Hg4SSeTe2 in Fmm2 by Stillinger-Weber (force field) -> volume of the unit cell (32 atoms) 958.9 Å³, volume per atom 29.97 Å³
tetragonal titanium monotelluride in P4/nmm by rVV10 -> conventional cell volume (4 atoms) 94.00 Å³
cubic Li6NiCl8 in Fm-3m by r2SCAN+U -> conventional cell volume 1062 Å³, number of formula units Z 4
IrBe3 in I4/mmm by r2SCAN -> volume of the unit cell (16 atoms) 154.6 Å³